Within r²SCAN, Zn2GaAsO6 (C2/c) is found to have an energy spacing of the two uppermost valence bands of 0.00 eV.
N substituting for C in B₂CS (I4̄2d, tetragonal) was studied in HSE, where its (0/1+) thermodynamic transition level above the valence band edge equals 2.15 eV and its (0/1+) thermodynamic transition level below the conduction band edge equals 0.07 eV.
Within r²SCAN, Cu₂Ni₅Zn₅ (C2/m, monoclinic) is found to have an interband contribution to ε2 at 3 eV of 11 and an interband contribution to ε2 at 5 eV of 6.8.
Cu₇Ge (Fm3̄m, cubic) was studied in r²SCAN, where its rms vibrational amplitude of copper along a single axis at T = 298 K equals 0.086 angstrom and its rms vibrational amplitude of germanium along a single axis at T = 298 K equals 0.083 angstrom.
Cl₆Eu₂Rb (P3̄1m, trigonal) was studied in r2SCAN+rVV10, where its plasma energy equals 0.22 eV, its rms Fermi velocity ⟨v_F²⟩^(1/2) equals 0.22 ×10⁵ m/s, its resistivity–mean free path product (ρλ) equals 235 ×10⁻¹⁶ Ω m², its min. plasma freq. equals 0.08 eV, its plasma frequency along the direction where it is highest equals 0.26 eV and its ρλ product along the best axis equals 165 ×10⁻¹⁶ Ω m².
F₇LaNb (C2/m, monoclinic) was studied in r2SCAN+rVV10, where its cell volume per atom equals 13.8 A^3/atom.
As measured, LiI (rock salt, Fm-3m) has a band gap of 6.1 eV (mostly low-temperature values). LiI (P63/mmc) was studied in HSE, where its theoretical bandgap equals 5.25 eV.
YGe2TaO8 (I-4m2) was studied in r²SCAN, where its cell volume per atom equals 11.9 A^3/atom.
NASICON CuO₁₂P₃Ti₂ was studied in HSE, where its optical permittivity ε_opt equals 3.65, its optical refractive index equals 1.91, its birefringence δ equals 0.129, its sub-gap reflectivity R equals 0.098 and its electronic polarisability equals 24.8 Å³ per formula unit.
FRaSe (C2/m, monoclinic) was studied in r2SCAN+rVV10 shifted to the HSE06 gap, where its refractive index along the b axis at 589 nm equals 1.98, its refractive index (589 nm, 24° from c) equals 2.00 and its refractive index at 589 nm in a direction 39° from the a axis equals 2.23.
Within r2SCAN+U, IrMg₂NiO₆ (P2₁/c, monoclinic) is found to have a cell volume per atom of 9.9 A^3/atom.
ordered PbS₀.₂₅Se₀.₇₅ (Cmmm, orthorhombic) was studied in GGA-PBEsol (remark: doubtful: the gap is so narrow that the bands may be inverted), where its electron effective mass equals 0.13 m_e.
Within r2SCAN + spin-orbit coupling, electrons in beta-NaVO3 (Pnma) (remark: The electrons are so heavy that they may hop rather than move in bands, which the calculation assumes) is found to have a thermoelectric power at 900 K and a carrier density of 1e+18 cm⁻³ of -873 uV/K, a thermoelectric power at 900 K and a carrier density of 1e+19 cm⁻³ of -675 uV/K, a thermoelectric power at 900 K and a carrier density of 1e+20 cm⁻³ of -476 uV/K and a thermoelectric power at 900 K and a carrier density of 1e+21 cm⁻³ of -276 uV/K.
In5NAs4 (R3m) was studied in BEEF-vdW, where its theoretical bandgap equals 0.00 eV.
Mg substituting for Sc in S₃Sc₂ (Fddd, orthorhombic) (at (x, y, z) = (0.12, 0.12, 0.38), Wyckoff 16g) was studied in DD-RSH-CAM (remark: further charges may be stable), where its (1-/1+) thermodynamic transition level above the valence band edge equals 0.15 eV and its (1-/1+) thermodynamic transition level below the conduction band edge equals 2.22 eV.
In experiments on B2O3 (amorphous), the density is 1.843 g/cm³. In experiments on B2O3 (phase not stated), the cohesive energy is 3145.7 kJ/mol (298.15 K, enthalpy of atomisation at 298 K). Within r²SCAN, B₂O₃ (R3̄c, rhombohedral) is found to have a calculated density of 2.27 g/cm^3, an E_compound − E_competing phases of 38 meV atom⁻¹ and a cohesive energy per atom of 6.69 eV/atom.
In experiments on ITl (II, Cmcm), the formation enthalpy is -124 kJ/mol (298 K). CsCl-type ITl was studied in optB88-vdW, where its formation enthalpy equals -0.66 eV/atom.
Within PBEsol + spin-orbit coupling, Cu₂Th (P6/mmm, hexagonal) is found to have a λ of 0.50, a proportion of the total e-ph coupling strength λ carried by the three lowest-lying branches of 68 %, a Tc of 0.68 K, a superconducting critical temperature Tc (anisotropic calculation) of 0.70 K, a McMillan superconducting critical temperature of 0.80 K and a critical temperature Tc estimated with the Allen–Dynes equation of 0.82 K.
BaSrTa2O7 (Immm) was studied in r²SCAN, where its frequency of the strongest IR mode equals 176 1/cm, its IR intensity of the most intense mode equals 2697 km/mol, its combined IR intensity of all vibrational modes equals 15532 km/mol and its highest LO frequency of the IR-active modes equals 865 1/cm.
TaFeNiAl (F-43m) (on the lattice of TaFeIrAl) was studied in HSE, where its lowest ω_opt(Γ) (< 0 if imaginary) equals 169.2 1/cm.
CoFe₁₀VY (Imm2, orthorhombic) was studied in r2SCAN + spin-orbit coupling, where its magnetocrystalline anisotropy K equals 0.52 MJ/m³, its E_MAE equals 0.046 meV per magnetic atom, its anisotropy field equals 0.79 T, its magnetic hardness parameter κ equals 0.49, its theoretical maximum energy product equals 537 kJ/m³ and its spin magnetization equals 1.64 T.
CrLiMo₂O₈ (P1̄, triclinic) was studied in r2SCAN+U, where its n-type DOS effective mass equals 6.4 m_e, its conduction band effective density of states Nc at 300 K equals 4e+20 cm⁻³, its energy distance to the next-lowest conduction band with the same spin orientation equals 0.07 eV, its mdh* equals 15 m_e, its Nv at 300 K equals 1.5e+21 cm⁻³ and its VB1–VB2 splitting in the spin channel of the VBM equals 0.06 eV.
Within r2SCAN shifted to the HSE06 gap, Cr₂NaO₈Tl₃ (P3̄m1, trigonal) is found to have a photon energy at which the direct absorption coefficient reaches 1 μm⁻¹ of 3.51 eV, a theoretical absorption onset relative to the band gap of 0.19 eV, a photon energy at which the direct absorption coefficient reaches 10 μm⁻¹ of 3.78 eV, an optical absorption coefficient for vertical transitions at a wavelength of 589 nm of 0.00 per μm and an ideal solar cell efficiency η (thickness L = 0.5 μm, direct absorption) of 1.1 %.
DyS₄ScTl₂ (P2/m, monoclinic) was studied in r2SCAN shifted to the HSE06 gap (remark: 4f levels left out), where its theoretical absorption onset relative to the band gap equals 1.44 eV, its photon energy at which the direct absorption coefficient reaches 10 μm⁻¹ equals 3.34 eV, its optical absorption coefficient for vertical transitions at a wavelength of 589 nm equals 0.00 per μm and its ideal solar cell efficiency η (thickness L = 0.5 μm, direct absorption) equals 2.9 %.